According to DFT (PBEsol), AuPTe in Cm (+1.2% uniaxial strain along [010]) (remark: doubtful) has a mean Fermi velocity ⟨vF⟩ of 6.576 10⁵ m/s.